Simulation summary

| Compound | Space group | Theory | R at λ = 450 nm [%] | R at λ = 550 nm [%] | R at λ = 633 nm [%] | R at λ = 650 nm [%] |
|---|---|---|---|---|---|---|
| Mn$_{3}$Fe | Cmcm | DFT-r2SCAN | 56 | 56 | 57 | 57 |
| ScRuAl$_{2}$ | P2$_{1}$/m | DFT-r2SCAN | 51 | 51 | 54 | 55 |
| Ba$_{2}$Pt$_{3}$AuBi$_{4}$ | P$\bar{4}$m2 | r2SCAN+rVV10 | 43 | 48 | 51 | 52 |
| SrScSb | P4/nmm | r2SCAN+rVV10 | 30 | 29 | 25 | 26 |